DFT results

Ga<sub>2</sub>MoO<sub>6</sub> [No. 136] by CHGNet 0.3.0 (machine-learned potential) => unit cell volume (Z = 2) 194.0 Å³
Zn<sub>4</sub>Se<sub>2</sub>STe [No. 6] by DFT-LDA => unit cell volume (8 atoms) 171.2 Å³, volume per atom 21.40 Å³